DFT results

K3Ba2NpSe6 in C2/m was studied in r2SCAN+rVV10 shifted to the HSE06 gap, where its refractive index at 589 nm (along b) equals 2.10, its refractive index at 589 nm (at 46° from a) equals 2.25 and its refractive index at 589 nm (at 27° from c) equals 2.28.